First-principles data

With r²SCAN+rVV10, against HSE06's band edges, we obtain for P incorporated on the S sublattice (P(S)) in GaSBr in Pca2_1, #29 a deepest defect level measured from the nearest band edge of 1.43 eV, a donor transition level below the conduction band minimum of 3.02 eV and an EA − EV of the dopant of 1.43 eV.